* orthorhombic Co3Zr2Si4 (Cmce): r²SCAN formation energy relative to the convex hull 21 meV/atom, cohesive energy 5.64 eV per atom, N(EF) 0.46 per eV per atom, γ_bare 9.72 mJ/(mol K²), density 6.55 g/cm3
* Zr5MoRh4 (P4/mmm): PBEsol+DMFT electronic heat capacity coefficient 16.38 mJ/(mol K²)